Computed values

Cr$_{2}$B in C2/m
functional: r²SCAN
smallest boron–boron separation d$_{min}$: 1.78 Å
nearest-neighbour bond length d(Cr–B): 2.10 Å

La$_{2}$Pt$_{4}$Ge$_{3}$P in P$\bar{4}$m2
functional: r²SCAN
D(E$_{F}$) with spin-orbit interaction: 0.56 per eV per atom

KCd(CO$_{3}$)F in P$\bar{6}$c2
functional: r²SCAN
Kurtz–Perry effective second-harmonic generation coefficient d$_{KP}$: 1.98 pm/V
largest second-harmonic generation d coefficient for all-parallel polarisations: 2.88 pm/V
Miller's rule coefficient Δ: 0.567 pm/V

Pb$_{2}$ScUS$_{6}$ in P2$_{1}$/c
functional: r²SCAN
E$_{f}$: -1.36 eV per atom

τ-boride Ni$_{20}$AlB$_{14}$(110) surface, outermost layer half a layer of B, subsurface 5 Ni
functional: r²SCAN
electron work function: 4.77 eV

RhPd8Ag2 in C2/m
functional: r²SCAN
E$_{f}$: 0.01 eV per atom

Zr6PtC4 in Cmcm
functional: r²SCAN
E$_{f}$: -1.00 eV per atom

Au3AsS3 in R3c, electrons
functional: HSE06+SOC
thermopower at 600 K for a doping level of 1e+18 cm⁻³: -598 μV K⁻¹
thermopower at 600 K for a doping level of 1e+19 cm⁻³: -402 μV K⁻¹
thermopower at 600 K for a doping level of 1e+20 cm⁻³: -224 μV K⁻¹
thermopower at 600 K for a doping level of 1e+21 cm⁻³: -70 μV K⁻¹

Cs$_{3}$Ce$_{2}$PuTe$_{6}$ in C2/m
functional: r2SCAN+rVV10
electron density-of-states effective mass: 14 m_0
CB effective density of states at 300 K: 1.3e+21 cm⁻³
energy distance to the next-lowest conduction band with the same spin orientation: 0.00 eV
spin splitting between the conduction band edges: 0.77 eV
effective hole mass for density of states calculations: 17 m_0
effective density of states in the valence band at 300 K: 1.8e+21 cm⁻³

HoB$_{6}$ in Pm$\bar{3}$m
functional: r²SCAN
calculated density: 5.63 g/cc
E$_{hull}$ (compound itself excluded from the hull): 40 meV per atom
density of states at the Fermi energy: 0.11 per eV per atom
measured: density 5.551 g/cm³ (X-ray density)

Sm3GaO6 in Cmc21
functional: r²SCAN
average on-site harmonic force constant for samarium: 234 N/m
average on-site harmonic force constant for gallium: 355 N/m
average on-site harmonic force constant for oxygen: 180 N/m

Sr$_{2}$MgPd$_{3}$Zn$_{4}$ in P$\bar{4}$m2
functional: r²SCAN
magnitude of C$_{Q}$(Mg): 1.11 MHz
highest nuclear quadrupole resonance frequency of magnesium: 0.332 MHz

PbZrS3 in Pnma
functional: G0W0 with spin-orbit coupling
computed band gap E$_{g}$: 2.27 eV

Y$_{2}$Sn$_{5}$ in Pmmn
functional: r²SCAN
superconducting energy gap: 0.058 meV
London penetration depth λ$_{L}$: 52 nm
coherence length in the superconducting state: 1800 nm
renormalized Sommerfeld coefficient γ$_{0}$(1 + λ$_{ep}$): 9.6 mJ/(K² mol of formula units)
N_↑(E$_{F}$) + N_↓(E$_{F}$): 0.40 per eV per atom
Drude plasma energy: 4.6 eV

a-Hf$_{0.95}$La$_{0.05}$O$_{1.98}$
functional: r2SCAN+rVV10
remark: a learned potential made the glass
average Born effective charge of Hf: 4.97 e
average Born effective charge of La: 4.37 e
average Born effective charge of O: -2.51 e

SrAuAl$_{3}$ in I4mm
functional: r²SCAN
V$_{zz}$(Sr): 3.84 ×10²¹ V/m²
asymmetry parameter of the electric field gradient at Sr: 0.00
magnitude of C$_{Q}$(Sr): 28.4 MHz
highest nuclear quadrupole resonance frequency of strontium: 4.73 MHz

Cu$_{2}$VTe$_{3}$ in C2/m
functional: r²SCAN
worst-axis ρ$_{0λ}$: 89.3 ×10⁻¹⁶ Ω m²
spin polarization of the current: -13 %

CV$_{2}$ in P$\bar{3}$m1, ε$_{biax}$ = +1% in the (11$\bar{2}$0) plane
functional: v2-sregTM
remark: doubtful: the average over energy may be far from the value at the Fermi level itself, and can even change the other way
density of states N(E) averaged over approximately E$_{F}$ ± 0.2 eV: 0.445 states/eV per atom

I$\bar{4}$2d CuInSe$_{2}$ (101) covered by R$\bar{3}$m CsICl$_{2}$ (10$\bar{1}$1), coincidence cell 2
functional: r2SCAN+rVV10
ideal work of separation: 0.612 J m-2
closest atomic contact across the interface: 2.17 Å
interface dipole potential step ΔV: 1.30 eV

Rb2YNpSe4 in P2/m
functional: r2SCAN+rVV10
abs(m$_{spin}$) on Np (SOC): 3.59 μB
net spin magnetic moment including spin–orbit interaction: 3.87 μB per formula unit

Cs$_{2}$ZnP$_{2}$Se$_{6}$ in P$\bar{1}$
functional: r2SCAN+rVV10 shifted to the HSE06 gap
589 nm refractive index along an indicatrix axis inclined at 51° to a: 2.32
n (λ = 589 nm, E at 30° to b): 2.40
n(589 nm) at 4° from c: 2.56

VNbW$_{2}$C$_{2}$ in Pm, at the lattice parameters of TaNbW$_{2}$C$_{2}$
functional: r²SCAN
mean nearest-neighbor separation: 2.116 Å
average distance from the V site to its 3 nearest neighbors: 2.080 Å

W$_{2}$C in P$\bar{3}$1m, dilute Ca dopant on a W site
functional: r²SCAN
dissolution energy at saturation: 1.19 eV
relaxation volume ΔV$_{rel}$: 6.4 Å³ per solute atom

Mg2HgSe3 in Cc
functional: r2SCAN+rVV10
lattice thermal conductivity κ$_{a}$ at 300 K from r2SCAN BTE calculations: 1.13 W m⁻¹ K⁻¹
lattice thermal cond. κ$_{latt}$ ∥ b (T = 300 K, r2SCAN, Boltzmann eq.): 0.99 W m⁻¹ K⁻¹
phonon thermal conductivity along the c axis at 300 K from r2SCAN Boltzmann transport calculations: 1.30 W m⁻¹ K⁻¹
r2SCAN BTE mean free path Λ$_{50}$ at 50% thermal conductivity accumulation at 300 K: 20.4 nm
lattice contribution to the thermal conductivity at 300 K (directional average, single isotope per element, r2SCAN + BTE): 1.15 W m⁻¹ K⁻¹
relative weight of four-phonon processes in the scattering of heat-conducting phonons at 300 K (r2SCAN Boltzmann transport): 26.3 %